Compound, Symmetry, Functional, Result
W2O5 (tungsten pentoxide), P2/m, r²SCAN+U, conventional cell volume (Z = 2) 188.3 Å³
AlBiTaNbO8, P2, r2SCAN, conventional cell volume (Z = 1) 142.9 Å³